Simulation summary

Compound	Symmetry	Case	Theory	Remark	Result
BaLaAgSe2S	Cmcm	nitrogen-on-sulfur substitution	r2SCAN+rVV10 with HSE06 band edges	-	unpaired electrons (charge 0) 1; unpaired electrons (charge -1) 0.00
orthorhombic LaRhO3	-	fluorine-on-oxygen substitution, site 8d at 0.2 0.55 0.7	r2SCAN with HSE06 band edges	further charges may be stable	unpaired electrons (charge +1) 0.00; unpaired electrons (charge 0) 1
Mg3Nb2O8	Cmce	aluminum-on-magnesium substitution, site 8e at 0.25 0.13 0.25	r2SCAN with HSE06 band edges	further charges may be stable	unpaired electrons (charge +1) 0.00; unpaired electrons (charge 0) 1; unpaired electrons (charge -1) 0.00
CuC2N3	Cmcm	magnesium-on-copper substitution	r2SCAN+rVV10 with HSE06 band edges	-	unpaired electrons (charge +1) 0.00; unpaired electrons (charge 0) 1; unpaired electrons (charge -1) 0.00
InTa(PO4)2(SO4)	Cc	tantalum self-interstitial	r2SCAN with HSE06 band edges	-	unpaired electrons (charge +3) 0.00; unpaired electrons (charge +1) 0.00; unpaired electrons (charge 0) 1
MgZn2(AsO4)2	P2_1/c	lithium-on-zinc substitution	r2SCAN with HSE06 band edges	further charges may be stable	unpaired electrons (charge 0) 1; unpaired electrons (charge -1) 0.00
perovskite SrHfS3	Pnma	Eu on Sr's site	r2SCAN with HSE06 band edges	-	unpaired electrons (charge +1) 6; unpaired electrons (charge 0) 7
Pb5ZrTi4O15	Cmm2	nitrogen-on-oxygen substitution, site 8f at 0.25 0.35 0.35	r2SCAN with HSE06 band edges	-	unpaired electrons (charge +2) 1; unpaired electrons (charge +1) 0.00; unpaired electrons (charge -1) 0.00
Mg2Si2As3P	C2	europium-on-magnesium substitution	r2SCAN with HSE06 band edges	further charges may be stable	unpaired electrons (charge +1) 6; unpaired electrons (charge 0) 7
double perovskite Ba2YSbO6	-	vacancy on the yttrium sublattice	r2SCAN with HSE06 band edges	-	unpaired electrons (charge +3) 0.00; unpaired electrons (charge +2) 1; unpaired electrons (charge +1) 2; unpaired electrons (charge -2) 1; unpaired electrons (charge -3) 0.00
WMoS4	Amm2	rhenium-on-molybdenum substitution	r2SCAN+rVV10 with HSE06 band edges	-	unpaired electrons (charge +1) 0.00; unpaired electrons (charge 0) 1
Nb2Pd3Se8	Pbam	Ti on Nb's site	r2SCAN with HSE06 band edges	-	unpaired electrons (charge 0) 1; unpaired electrons (charge -1) 0.00
Mo2O4(P2O7)	Pnma	sulfur-on-oxygen substitution, site 4c at 0.05 0.25 0.08	r2SCAN with HSE06 band edges	-	unpaired electrons (charge +4) 0.00; unpaired electrons (charge +3) 1; unpaired electrons (charge 0) 0.00
YSbSe3	P2_1/m	tin-on-antimony substitution	r2SCAN+rVV10 with HSE06 band edges	-	unpaired electrons (charge +1) 0.00; unpaired electrons (charge 0) 1; unpaired electrons (charge -1) 0.00
Bi7Nb3O18	P1	vacancy on the niobium sublattice, site 1a at 0.43 0.96 0.41	r2SCAN with HSE06 band edges	further charges may be stable	unpaired electrons (charge -1) 2; unpaired electrons (charge -5) 0.00
ZnTaO3F	P-1	aluminum-on-zinc substitution	r2SCAN with HSE06 band edges	further charges may be stable	unpaired electrons (charge +1) 0.00; unpaired electrons (charge 0) 1
BaGa2As2	P21/c	O on As's site, site 4e at 0.29 0.11 0.97	r2SCAN+rVV10 with HSE06 band edges	-	unpaired electrons (charge +1) 0.00; unpaired electrons (charge -1) 0.00; unpaired electrons (charge -2) 1; unpaired electrons (charge -3) 0.00
PtOF2	Pca2_1	nitrogen-on-oxygen substitution	r2SCAN+rVV10 with HSE06 band edges	-	unpaired electrons (charge 0) 1